compound & space group & functional & E$_f$ [eV/atom] \\
\hline
CrB-type NbB & Cmcm & optB88-vdW & -0.75 \\
HfV3 & P4/nmm & HSE06 hybrid DFT & 0.09 \\
Ti$_6$NO & P$\bar{3}$1c & SevenNet-l3i5 (machine-learned potential) & -1.19 \\
Sc3Hf & P21/m & r2SCAN meta-GGA & 0.01 \\
ZnSr$_2$O$_2$Br$_2$ & I4/mmm & r2SCAN+rVV10 & -2.42 \\
Zn$_3$GeO$_5$ & P6$_3$/mmc & r2SCAN meta-GGA & -1.51 \\
PaPb$_2$Ba$_3$O$_9$ & P$\bar{3}$m1 & r2SCAN meta-GGA & -2.56 \\
Zn2VWO6 & P21/c & r2SCAN+U & -2.00 \\
PdSe$_6$Br$_2$ & P$\bar{1}$ & r2SCAN+rVV10 & -0.17 \\
UPbBa$_2$S$_6$ & C2/m & r2SCAN+rVV10 & -1.69 \\
GeSbTe$_3$ & R$\bar{3}$ & rVV10 & -0.08 \\
Ti$_2$AlLa$_4$KO$_{12}$ & P4/mmm & B3LYP & -3.46 \\